Calculated properties

When Sc$_5$Pt$_2$Sb (I4/mcm) is calculated with r2SCAN, the Fermi-level density of states is 0.65 per eV per atom.
We ran r2SCAN+rVV10 on AuRhTe$_2$ (R-3m) and found that its Fermi-level density of states is 0.15 per eV per atom.
When NbNi$_4$As$_2$ (P4$_2$/mnm) is calculated with r2SCAN, the Fermi-level density of states is 0.74 per eV per atom.
We ran r2SCAN on CaPdAuSn (F-43m) and found that its Fermi-level density of states is 0.38 per eV per atom.
When Cu$_2$ZnSi (R-3m) is calculated with r2SCAN, the Fermi-level density of states is 0.24 per eV per atom.
We ran r2SCAN+rVV10 on La$_6$PtAs$_2$ (P-62m) and found that its Fermi-level density of states is 0.79 per eV per atom.
When CoPd$_3$Te$_8$ (C2/m) is calculated with r2SCAN+rVV10, the Fermi-level density of states is 0.35 per eV per atom.
We ran r2SCAN on K5Pb24 (I-43m) and found that its Fermi-level density of states is 0.21 per eV per atom.